Simulation summary

A vacancy on the Bi sublattice (VBi) in Bi1 O6 Sc1 Sr2 (No. 14) was studied in r2SCAN with HSE06 band edges, where its 0–0 transition energy for electron capture starting from charge state 0 equals 1.96 eV, its relaxation energy E_rel (electron capture, initial charge 0) equals 0.75 eV, its mean energy of the phonons coupled to electron capture by a center of charge 0 equals 69 meV, its Huang–Rhys factor (lower bound) for electron capture in the 0 charge state equals 10.8, its classical electron capture barrier for charge state 0 equals 0.49 eV and its emission peak energy for radiative electron capture in charge state 0 equals 1.21 eV. Within r2SCAN with HSE06 band edges, a N substitutional on O (NO) in fergusonite lanthanum niobate (No. 15) (8f lattice site located at 0.24, 0.47, 0.18) is found to have a 0–0 transition energy for electron capture starting from charge state 0 of 3.41 eV, a relaxation energy E_rel (electron capture, initial charge 0) of 1.10 eV, a mean energy of the phonons coupled to electron capture by a center of charge 0 of 56 meV, a Huang–Rhys factor (lower bound) for electron capture in the 0 charge state of 19.6, a classical electron capture barrier for charge state 0 of 1.22 eV and an emission peak energy for radiative electron capture in charge state 0 of 2.31 eV. A F substitutional on Te (FTe) in ordered ZnTe0.5Se0.5 (No. 115) was studied in r2SCAN+rVV10 with HSE06 band edges, where its 0–0 transition energy for electron capture starting from charge state 0 equals 1.18 eV, its mean energy of the phonons coupled to electron capture by a center of charge 0 equals 13 meV and its classical electron capture barrier for charge state 0 equals 0.00 eV. A Zr substitutional on Dy (ZrDy) in Al3 Cl12 Dy1 (No. 151) was studied in r2SCAN+rVV10 with HSE06 band edges, where its 0–0 transition energy for electron capture starting from charge state +1 equals 3.15 eV, its relaxation energy E_rel (electron capture, initial charge +1) equals 0.59 eV, its mean energy of the phonons coupled to electron capture by a center of charge +1 equals 40 meV, its Huang–Rhys factor (lower bound) for electron capture in the +1 charge state equals 14.9, its classical electron capture barrier for charge state +1 equals 2.74 eV and its emission peak energy for radiative electron capture in charge state +1 equals 2.55 eV.